First-principles data

1. CVMo in P2/m: OFR2 volume of the unit cell 69.44 Å³, number of formula units Z 2
2. WVGe2Si2 in Amm2: PET-OMat-S (machine-learned potential) cell volume V (Z = 2) 171.0 Å³
3. Pb4Se3Cl2 in P-3m1: r2SCAN+rVV10 volume of the unit cell 265.5 Å³, number of formula units Z 1, volume per atom 29.50 Å³
4. shandite-type Ni3Sn2S2 in R-3m: DFT-PBE conventional cell volume (hexagonal axes) 352.0 Å³, number of formula units Z 3